crystal & symmetry & theory & result \\
\hline
PdCl4 & I41md & r2SCAN meta-GGA & volume of the unit cell 457.5 Å³; number of atoms in the cell 20; volume per atom 22.88 Å³ \\
Ni5InTe & P4/mmm & r2SCAN meta-GGA & cell volume V 97.78 Å³; number of atoms in the cell 7 \\
CdZnTe2 & Cm & DFT (PBEsol) & cell volume V 493.9 Å³; number of formula units Z 4 \\
tetragonal ZnSc$_{6}$N$_{4}$ & I4/mmm & r2SCAN meta-GGA & conventional cell volume 301.0 Å³; number of atoms in the cell 22 \\